Computed values

Q: What does PET-OMat-S (machine-learned potential) give for FeNi (space group Pm-3m)?
A: The volume of the unit cell (Z = 1) is 22.89 Å³.

Q: What does SevenNet-l3i5+D3(BJ) (machine-learned potential) give for AlTaO4 (aluminum tantalate) (space group C2/m)?
A: The volume of the unit cell (Z = 4) is 286.4 Å³.

Q: What does r2SCAN meta-GGA give for Sc2MgPd3 (space group P-3m1)?
A: The volume of the unit cell is 206.5 Å³ and the number of formula units Z is 2.

Q: What does revTPSS give for InAlN2 (space group P3m1)?
A: The volume of the unit cell is 52.27 Å³ and the number of atoms in the cell is 4.

Task: estimate the r2SCAN+rVV10 result for scheelite-type YVO4 (space group I41/a).
Answer: volume of the unit cell 280.6 Å³, number of atoms in the cell 24 and volume per atom 11.69 Å³

Task: estimate the MACE-MPA-0+D3(BJ) (machine-learned potential) result for In3GaSe4 (space group Cm).
Answer: volume of the unit cell (16 atoms) 462.3 Å³

Q: What does DFT-LDA give for CaNbO2S (space group P4/mmm)?
A: The volume of the unit cell is 75.88 Å³ and the number of atoms in the cell is 5.

Task: estimate the DFT (PBEsol) result for zinc-blende SnGe.
Answer: volume of the unit cell 228.4 Å³, number of formula units Z 4 and volume per atom 28.55 Å³

Task: estimate the r2SCAN meta-GGA result for Na4WO5 (space group P21/c).
Answer: volume of the unit cell (Z = 4) 473.2 Å³

Q: What does PET-OMat-S (machine-learned potential) give for C4SiGe5 (space group Cm)?
A: The volume of the unit cell (20 atoms) is 276.8 Å³.

Task: estimate the PET-OMat-S (machine-learned potential) result for W2IrPt (space group P4/mmm).
Answer: volume of the unit cell (4 atoms) 61.52 Å³

Q: What does SevenNet-0 (machine-learned potential) give for CaCdZn6S8 (space group P-42m)?
A: The volume of the unit cell is 355.2 Å³ and the number of atoms in the cell is 16.

Task: estimate the r2SCAN+U result for AgMn3(CO3)4 (space group R32).
Answer: volume of the unit cell (hexagonal axes) 648.0 Å³ and number of atoms in the cell 60

Q: What does PET-OMat-S (machine-learned potential) give for CrNi3S4 (space group P-43m)?
A: The volume of the unit cell (Z = 1) is 139.8 Å³.

Q: What does vdW-DF-cx give for BiInS3 (space group P21/m)?
A: The volume of the unit cell (Z = 2) is 246.3 Å³.

Task: estimate the rev-vdW-DF2 result for Y4RuAg3 (space group P4/mmm).
Answer: volume of the unit cell (8 atoms) 178.5 Å³

Q: What does MACE-MPA-0 (machine-learned potential) give for NiCu4In3 (space group P3m1) (remark: doubtful: it relaxed to a cell whose proportions differ from the given one's by over 8%)?
A: The volume of the unit cell (Z = 1) is 137.6 Å³ and the volume per atom is 17.20 Å³.

Q: What does PET-OMat-S (machine-learned potential) give for TiWCu (space group P4/nmm)?
A: The volume of the unit cell is 88.74 Å³ and the number of atoms in the cell is 6.

Q: What does r2SCAN meta-GGA give for Bi11MnO11(SO3)6F (space group P1)?
A: The volume of the unit cell is 677.8 Å³ and the number of formula units Z is 1.

Task: estimate the r2SCAN+rVV10 result for SrPdCl6 (space group C2/c).
Answer: volume of the unit cell (32 atoms) 786.9 Å³ and volume per atom 24.59 Å³

Q: What does HSEsol give for Mg7Cd8SnSi16P32 (space group P2)?
A: The volume of the unit cell is 1324 Å³ and the number of atoms in the cell is 64.

Q: What does r2SCAN meta-GGA give for K2Sc12Ge3PS11 (space group C2)?
A: The volume of the unit cell (58 atoms) is 1238 Å³.

Task: estimate the MACE-MPA-0 (machine-learned potential) result for IrCo2 (space group P-3m1).
Answer: volume of the unit cell 37.34 Å³ and number of formula units Z 1

Task: estimate the BEEF-vdW result for Re2O7 (rhenium heptoxide) (space group P212121).
Answer: volume of the unit cell 1176 Å³, number of formula units Z 8 and volume per atom 16.34 Å³

Task: estimate the r2SCAN+rVV10 result for Sr2NbO4 (space group I4/mmm).
Answer: volume of the unit cell 202.6 Å³ and number of atoms in the cell 14

Q: What does DFT-LDA give for RbICl2 (rubidium dichloroiodide) (space group P63/mmc)?
A: The volume of the unit cell (Z = 2) is 334.2 Å³.

Task: estimate the HSE06 hybrid DFT result for YTe (yttrium monotelluride) (space group P-6m2).
Answer: volume of the unit cell (2 atoms) 58.53 Å³

Q: What does r2SCAN meta-GGA give for Ba2Ir2Al7Cd (space group P2/m)?
A: The volume of the unit cell (12 atoms) is 268.6 Å³.

Q: What does rev-vdW-DF2 give for Sn(NH3)ICl (space group P1)?
A: The volume of the unit cell is 140.3 Å³ and the number of atoms in the cell is 7.

Task: estimate the BEEF-vdW result for ZnGaAsS (space group R3m).
Answer: volume of the unit cell (hexagonal axes, 12 atoms) 269.1 Å³

Task: estimate the r2SCAN+rVV10 result for CH4AgClN2S (space group Pbca).
Answer: volume of the unit cell (80 atoms) 973.6 Å³

Task: estimate the r2SCAN+rVV10 result for Sn2O3 (tin sesquioxide) (space group R-3).
Answer: volume of the unit cell (hexagonal axes, 30 atoms) 503.7 Å³